Calculated properties

Q: What does PBEsol with spin–orbit coupling give for Bi2Pd3S2 (space group No. 199)?
A: The phonon energy at which the cumulative resistivity at 77 K reaches 50% of its total is 6.6 meV.